Calculated properties

Li<sub>2</sub>CuAs in F-43m, cubic; r2SCAN+rVV10; formation energy: -0.54 eV per atom
Rh<sub>2</sub>Pd<sub>2</sub>Be<sub>3</sub>Al in P4/mmm, tetragonal; r2SCAN meta-GGA; formation energy: -0.78 eV per atom
CsNb3O6(SeO3)(TeO3) in P63; r2SCAN meta-GGA; formation energy: -2.24 eV per atom
LaWRu<sub>4</sub>Ge<sub>3</sub> in P4/mmm, tetragonal; r2SCAN meta-GGA; formation energy: -0.45 eV per atom
LiMnSe<sub>2</sub> in P-6m2, hexagonal; DFT (PBE); formation energy: -0.62 eV per atom
ReAuP<sub>4</sub> in C2/m, monoclinic, non-spin-polarized; r2SCAN meta-GGA; formation energy: -0.23 eV per atom
ilmenite CdSnO<sub>3</sub> in R-3, rhombohedral; r2SCAN meta-GGA; formation energy: -1.64 eV per atom
TaReS<sub>4</sub> in P-6m2, hexagonal; r2SCAN meta-GGA (remark: doubtful: it includes the strain energy of another functional's geometry); formation energy: -0.78 eV per atom
ScCrC<sub>2</sub> in Pmmn, orthorhombic; DFT (PBEsol); formation energy: -0.40 eV per atom
Cs<sub>2</sub>Cu<sub>3</sub>ZrF<sub>12</sub> in P2<sub>1</sub>/m, monoclinic; r2SCAN meta-GGA; formation energy: -2.77 eV per atom
TaB<sub>2</sub>PO<sub>8</sub> in R3, rhombohedral; r2SCAN meta-GGA; formation energy: -2.56 eV per atom
BaCuTe2 in P4/nmm; r2SCAN+rVV10; formation energy: -1.08 eV per atom
LaLuHg<sub>2</sub> in Fm-3m, cubic; DFT (PBE); formation energy: -0.46 eV per atom
TaRu<sub>3</sub>B in Pm-3m, cubic; r2SCAN meta-GGA; formation energy: -0.34 eV per atom
AgBrCl in C2/m, monoclinic; r2SCAN+rVV10; formation energy: -0.43 eV per atom
Li5AuO4 in I-4; r2SCAN meta-GGA; formation energy: -1.61 eV per atom